Calculated properties

r2SCAN run on LiMgPdPt in F-43m finished: net magnetisation = 0.00 μB per formula unit
HSE06 run on CuAuI4 in P42/m finished: net magnetisation = 0.00 μB per formula unit
r2SCAN run on Mn2CoB2O6 in Pnnm finished: net magnetisation = 0.00 μB per formula unit
r2SCAN run on Cd2SeS in P3m1 finished: net magnetisation = 0.00 μB per formula unit